DFT results

RbAgTiF6 (P312) / r²SCAN / 4p orbital population per Rb atom (occupied states): 6.0 / centroid of the occupied Rb 4p PDOS (E_VBM = 0): -8.61 eV / 4d orbital population per Ag atom (occupied states): 10 / centroid of the occupied Ag 4d PDOS (E_VBM = 0): -0.50 eV / 3d orbital population per Ti atom (occupied states): 1.7 / centroid of the occupied Ti 3d PDOS (E_VBM = 0): -4.91 eV
Fe3RhO (Pm-3m, #221) / r²SCAN / 3d orbital population per Fe atom (occupied states): 6.6 / centre of gravity of the occupied Fe 3d states with respect to the Fermi energy: -3.26 eV / 4d orbital population per Rh atom (occupied states): 8.5 / centre of gravity of the occupied Rh 4d states with respect to the Fermi energy: -2.49 eV / 2p orbital population per O atom (occupied states): 5.0 / centre of gravity of the occupied O 2p states with respect to the Fermi energy: -8.69 eV
LaNi4Sb2 (P42/mnm, #136) / r²SCAN / 5s orbital population per Sb atom (occupied states): 1.5 / centre of gravity of the occupied Sb 5s states with respect to the Fermi energy: -10.17 eV / 5p orbital population per Sb atom (occupied states): 3.6 / centre of gravity of the occupied Sb 5p states with respect to the Fermi energy: -3.78 eV
C15H18ClF2NO (C2, #5) / r²SCAN+rVV10 / 2p orbital population per C atom (occupied states): 2.8 / centroid of the occupied C 2p PDOS (E_VBM = 0): -4.80 eV / 1s orbital population per H atom (occupied states): 0.7 / centroid of the occupied H 1s PDOS (E_VBM = 0): -5.33 eV / 2p orbital population per O atom (occupied states): 4.5 / centroid of the occupied O 2p PDOS (E_VBM = 0): -3.56 eV
La2Zn6In (P-3m1, #164) / r²SCAN / 5d orbital population per La atom (occupied states): 2.8 / centre of gravity of the occupied La 5d states with respect to the Fermi energy: -2.04 eV / 4f orbital population per La atom (occupied states): 0.2 / centre of gravity of the occupied La 4f states with respect to the Fermi energy: -1.30 eV / 3d orbital population per Zn atom (occupied states): 10 / centre of gravity of the occupied Zn 3d states with respect to the Fermi energy: -7.45 eV
PuReB2 (Pnma, #62) / r²SCAN / 6d orbital population per Pu atom (occupied states): 2.5 / centre of gravity of the occupied Pu 6d states with respect to the Fermi energy: -3.47 eV / 5f orbital population per Pu atom (occupied states): 5.2 / centre of gravity of the occupied Pu 5f states with respect to the Fermi energy: -1.31 eV / 5d orbital population per Re atom (occupied states): 5.7 / centre of gravity of the occupied Re 5d states with respect to the Fermi energy: -2.92 eV
ZrNb2Sn (Cmcm) / r²SCAN / 4d orbital population per Zr atom (occupied states): 3.1 / centre of gravity of the occupied Zr 4d states with respect to the Fermi energy: -1.68 eV / 4d orbital population per Nb atom (occupied states): 4.2 / centre of gravity of the occupied Nb 4d states with respect to the Fermi energy: -1.81 eV / 5s orbital population per Sn atom (occupied states): 1.3 / centre of gravity of the occupied Sn 5s states with respect to the Fermi energy: -8.09 eV
Tl2TiBrCl5 (I4mm, #107) / r²SCAN+rVV10 / 6s orbital population per Tl atom (occupied states): 2.0 / centroid of the occupied Tl 6s PDOS (E_VBM = 0): -2.97 eV / 6p orbital population per Tl atom (occupied states): 0.7 / 3d orbital population per Ti atom (occupied states): 2.4 / 4p orbital population per Br atom (occupied states): 5.3 / centroid of the occupied Br 4p PDOS (E_VBM = 0): -1.31 eV
Sc5Mg2Pt2In (P4/mbm, #127) / r²SCAN / 3d orbital population per Sc atom (occupied states): 1.9 / centre of gravity of the occupied Sc 3d states with respect to the Fermi energy: -1.85 eV / 5d orbital population per Pt atom (occupied states): 9.0 / centre of gravity of the occupied Pt 5d states with respect to the Fermi energy: -4.06 eV / 5s orbital population per In atom (occupied states): 1.3 / centre of gravity of the occupied In 5s states with respect to the Fermi energy: -5.81 eV
C18H14BrNO2S (P-1, #2) / r²SCAN+rVV10 / 2p orbital population per N atom (occupied states): 3.6 / centroid of the occupied N 2p PDOS (E_VBM = 0): -3.30 eV / 3p orbital population per S atom (occupied states): 3.5 / centroid of the occupied S 3p PDOS (E_VBM = 0): -3.55 eV / 4p orbital population per Br atom (occupied states): 5.0 / centroid of the occupied Br 4p PDOS (E_VBM = 0): -2.11 eV
Y3Cu2Au (P-3m1, #164) / r²SCAN / 4d orbital population per Y atom (occupied states): 2.2 / centre of gravity of the occupied Y 4d states with respect to the Fermi energy: -2.14 eV / 3d orbital population per Cu atom (occupied states): 9.7 / centre of gravity of the occupied Cu 3d states with respect to the Fermi energy: -3.07 eV / 5d orbital population per Au atom (occupied states): 9.5 / centre of gravity of the occupied Au 5d states with respect to the Fermi energy: -5.25 eV
MnPtZn2 (Pmmn, #59) / r²SCAN / 3d orbital population per Mn atom (occupied states): 5.7 / centre of gravity of the occupied Mn 3d states with respect to the Fermi energy: -3.30 eV / 5d orbital population per Pt atom (occupied states): 9.3 / centre of gravity of the occupied Pt 5d states with respect to the Fermi energy: -3.80 eV / 3d orbital population per Zn atom (occupied states): 10 / centre of gravity of the occupied Zn 3d states with respect to the Fermi energy: -7.70 eV
ScHfAg2Sn2 (P3m1, #156) / r²SCAN / 5s orbital population per Sn atom (occupied states): 1.4 / centre of gravity of the occupied Sn 5s states with respect to the Fermi energy: -8.34 eV / 5p orbital population per Sn atom (occupied states): 3.3 / centre of gravity of the occupied Sn 5p states with respect to the Fermi energy: -3.23 eV
MgZr5 (Cmmm, #65) / r²SCAN / 4d orbital population per Zr atom (occupied states): 3.2 / centre of gravity of the occupied Zr 4d states with respect to the Fermi energy: -1.32 eV
Ni6SiS2 (I4mm) / r²SCAN / 3d orbital population per Ni atom (occupied states): 8.9 / centre of gravity of the occupied Ni 3d states with respect to the Fermi energy: -2.34 eV / 3p orbital population per Si atom (occupied states): 3.1 / centre of gravity of the occupied Si 3p states with respect to the Fermi energy: -5.36 eV / 3p orbital population per S atom (occupied states): 4.6 / centre of gravity of the occupied S 3p states with respect to the Fermi energy: -5.69 eV
Fr2GeSe3 (C2/m) / r²SCAN+rVV10 / 4s orbital population per Ge atom (occupied states): 1.3 / centroid of the occupied Ge 4s PDOS (E_VBM = 0): -9.12 eV / 4p orbital population per Ge atom (occupied states): 2.3 / 4p orbital population per Se atom (occupied states): 4.8 / centroid of the occupied Se 4p PDOS (E_VBM = 0): -1.34 eV